Calculated properties

MgCd6S7 (R3m, #160) by r2SCAN -> cell volume V (hexagonal axes, Z = 3) 1052 Å³
Li2MgSnTe4 (P2/m, #10) by r2SCAN -> cell volume V (8 atoms) 214.3 Å³, volume per atom 26.78 Å³
WCrN2 (P-3m1) by PBEsol (remark: doubtful) -> cell volume V (4 atoms) 35.97 Å³
MgPbO2 (P4/nmm, #129) by PBE -> cell volume V 123.0 Å³, number of atoms in the cell 8
MnCo3 (P63/mmc) by PBEsol -> cell volume V 79.82 Å³, number of atoms in the cell 8
Li5MgSnBi (Pmm2, #25) by HSE06 -> cell volume V (Z = 1) 152.4 Å³
CsNa2CeCl6 (R3) by PBEsol -> cell volume V (hexagonal axes) 902.9 Å³, number of formula units Z 3
Hf3Ru4Zn (R-3m, #166) by r2SCAN+D3(BJ)-ATM -> cell volume V (hexagonal axes) 380.0 Å³, number of formula units Z 3